DFT results

At the r2SCANh level, Ce4GdRb7S12 (P2/m) (remark: the magnetic order is undecided) shows a net magnetization of 0.4 Bohr magnetons per atom.

At the r2SCAN meta-GGA level, PbPdY (P-62m) shows a net magnetization of 0.0 Bohr magnetons per atom.

According to AM05, IrO4Pd (Cmmm) (+2.25% biaxial strain in the (001) plane) has a net magnetization of 0.0 Bohr magnetons per atom.

According to r2SCAN+rVV10, Bi2MgO4 (P4_2/mbc) has a net magnetization of 0.0 Bohr magnetons per atom.

At the r2SCAN meta-GGA level, Ca4Au (C2/m) shows a net magnetization of 0.0 Bohr magnetons per atom.

At the r2SCAN meta-GGA level, Pb5Te2 (R-3m) shows a net magnetization of 0.0 Bohr magnetons per atom.

According to r2SCAN meta-GGA, Hg3IrK2O6 (C2/m) has a net magnetization of 0.0 Bohr magnetons per atom.

At the r2SCAN meta-GGA level, Fe9LaV2 (R-3m) shows a net magnetization of 1.3 Bohr magnetons per atom.